BaGe(SO4)2 in R-3m by r²SCAN (remark: has imaginary modes) => wavenumber of the most imaginary phonon mode -155 cm-1, maximum phonon frequency 1226 cm-1, highest zone-center longitudinal optical phonon frequency 1226 cm-1